Computed values

monoclinic RuY3Si3 (space group C2/m, no. 12) was studied in r2SCAN meta-GGA, where its G-modulus equals 69.3 GPa, its tensile modulus equals 170 GPa, its ν equals 0.22, its ρ equals 5.28 g/cm^3, its inverse volume compressibility equals 102 GPa and its Ranganathan–Ostoja-Starzewski anisotropy index equals 0.14.
Within r2SCAN+rVV10, scheelite-type ReRbO4 is found to have a G-modulus of 12 GPa and a tensile modulus of 30 GPa.
tetragonal NbTa2B3O12 (space group I41/amd, no. 141) was studied in r2SCAN meta-GGA, where its G-modulus equals 167 GPa and its tensile modulus equals 421 GPa.
cubic NiSrP (space group P213, no. 198) was studied in r2SCAN meta-GGA, where its G-modulus equals 37.5 GPa, its tensile modulus equals 97.9 GPa, its ν equals 0.31, its ρ equals 5.04 g/cm^3, its inverse volume compressibility equals 83.7 GPa and its Ranganathan–Ostoja-Starzewski anisotropy index equals 0.51.
Within r2SCAN meta-GGA, hexagonal ZnPtCa (space group P-62m, no. 189) is found to have a G-modulus of 34.1 GPa, a tensile modulus of 90.1 GPa, a ν of 0.32, a ρ of 8.50 g/cm^3, an inverse volume compressibility of 84.0 GPa and a Ranganathan–Ostoja-Starzewski anisotropy index of 0.37.
Within r2SCAN+U, NiAlW2O8 (space group P1) is found to have a G-modulus of 96 GPa and a tensile modulus of 249 GPa.
tetragonal BiSnCa2N (space group P4/mmm, no. 123) was studied in r2SCAN meta-GGA, where its G-modulus equals 33.8 GPa, its tensile modulus equals 85.7 GPa, its ν equals 0.27, its ρ equals 6.08 g/cm^3, its inverse volume compressibility equals 61.8 GPa and its Ranganathan–Ostoja-Starzewski anisotropy index equals 0.06.
tetragonal In3AgY (space group I4mm, no. 107) was studied in r2SCAN meta-GGA, where its G-modulus equals 28.2 GPa, its tensile modulus equals 74.5 GPa, its ν equals 0.32, its ρ equals 7.40 g/cm^3, its inverse volume compressibility equals 69.1 GPa and its Ranganathan–Ostoja-Starzewski anisotropy index equals 0.29.
Within r2SCAN+rVV10, La2Zn2O5 (space group Pnma) is found to have a G-modulus of 44 GPa and a tensile modulus of 118 GPa.
orthorhombic Ca2GeSe3 (space group Immm, no. 71) was studied in r2SCAN+rVV10, where its G-modulus equals 36.3 GPa, its tensile modulus equals 89.7 GPa, its ν equals 0.24, its ρ equals 4.36 g/cm^3, its inverse volume compressibility equals 56.7 GPa and its Ranganathan–Ostoja-Starzewski anisotropy index equals 0.89.
Within r2SCAN meta-GGA, tetragonal Ga8Cu2Sr (space group I4/mmm, no. 139) is found to have a G-modulus of 32 GPa and a tensile modulus of 84 GPa.
Within r2SCAN meta-GGA, orthorhombic Au2Mg5Ca (space group Immm, no. 71) is found to have a G-modulus of 20.8 GPa, a tensile modulus of 54.7 GPa, a ν of 0.32, a ρ of 5.09 g/cm^3, an inverse volume compressibility of 48.9 GPa and a Ranganathan–Ostoja-Starzewski anisotropy index of 1.9.
monoclinic C9H6CrO3 (space group P21/m, no. 11) was studied in r2SCAN+rVV10, where its G-modulus equals 5.9 GPa, its tensile modulus equals 15.4 GPa, its ν equals 0.30, its ρ equals 1.77 g/cm^3, its inverse volume compressibility equals 12.4 GPa and its Ranganathan–Ostoja-Starzewski anisotropy index equals 2.6.
Within r2SCAN+rVV10, orthorhombic La5Sb4Br (space group Immm, no. 71) is found to have a G-modulus of 30 GPa and a tensile modulus of 76 GPa.
Within r2SCAN meta-GGA, tetragonal PdK2H4 (space group I4/mmm, no. 139) is found to have a G-modulus of 8.4 GPa, a tensile modulus of 21.5 GPa, a ν of 0.28, a ρ of 2.42 g/cm^3, an inverse volume compressibility of 16.3 GPa and a Ranganathan–Ostoja-Starzewski anisotropy index of 0.10.
Within r2SCAN+rVV10, orthorhombic Y2BaSe4 (space group Cmcm, no. 63) is found to have a G-modulus of 29.0 GPa, a tensile modulus of 74.4 GPa, a ν of 0.28, a ρ of 5.20 g/cm^3, an inverse volume compressibility of 56.7 GPa and a Ranganathan–Ostoja-Starzewski anisotropy index of 0.42. As measured, Y2BaSe4 (CaFe2O4 type, Pnma) has a density of 5.17 g/cm³ (X-ray).
tetragonal Pt12WMg3 (space group P4/mmm, no. 123) was studied in r2SCAN meta-GGA, where its G-modulus equals 93.4 GPa, its tensile modulus equals 246 GPa, its ν equals 0.32, its ρ equals 17.7 g/cm^3, its inverse volume compressibility equals 223 GPa and its Ranganathan–Ostoja-Starzewski anisotropy index equals 0.39.
Within r2SCAN meta-GGA, GaSi2As (space group Pmn21) is found to have a G-modulus of 57 GPa and a tensile modulus of 139 GPa.
Within r2SCAN meta-GGA, monoclinic NbZr2C2 (space group C2/m, no. 12) is found to have a G-modulus of 103 GPa and a tensile modulus of 261 GPa.
Within r2SCAN meta-GGA, cubic RhCoMnAs (space group F-43m, no. 216) is found to have a G-modulus of 58 GPa and a tensile modulus of 156 GPa.
Within r2SCAN meta-GGA, cubic Zn2Cr3N (space group P4132, no. 213) is found to have a G-modulus of 94.6 GPa, a tensile modulus of 229 GPa, a ν of 0.21, a ρ of 6.92 g/cm^3, an inverse volume compressibility of 131 GPa and a Ranganathan–Ostoja-Starzewski anisotropy index of 0.01.
Within r2SCAN meta-GGA, cubic In5Y3O12 (space group Ia-3d, no. 230) is found to have a G-modulus of 57 GPa and a tensile modulus of 152 GPa.
Within r2SCAN meta-GGA, Rb2NbF6 (space group P-3m1) is found to have a G-modulus of 15.0 GPa, a tensile modulus of 38.5 GPa, a ν of 0.29, a ρ of 4.15 g/cm^3, an inverse volume compressibility of 30.2 GPa and a Ranganathan–Ostoja-Starzewski anisotropy index of 0.21.
tetragonal Ga2IrZr2 (space group P4/mnc, no. 128) was studied in r2SCAN meta-GGA, where its G-modulus equals 97.6 GPa, its tensile modulus equals 239 GPa, its ν equals 0.23, its ρ equals 9.73 g/cm^3, its inverse volume compressibility equals 145 GPa and its Ranganathan–Ostoja-Starzewski anisotropy index equals 0.11.